First-principles data

Formula  Symmetry  Case  Method  Density of states within about 0.4 eV of the Fermi level [states/eV per atom]
Ag₁₂Zn₃Ga  P4/mmm  Ag_Zn× center (site 1 of 2), 32-atom cell  r²SCAN+SOC  0.260
B19 TiPd  Pmma  Zr substituting for Ti, 1 in 16  r²SCAN+SOC  1.054